compound  symmetry  method  energy above hull [meV/atom]  cohesive energy [eV/atom]  states at Fermi level [per eV per atom]  unenhanced Sommerfeld coefficient [mJ/(mol K²)]  density [g/cm³]
Ba2Co4Ge3As  Amm2  r2SCAN  71  4.16  0.27  6.3  6.58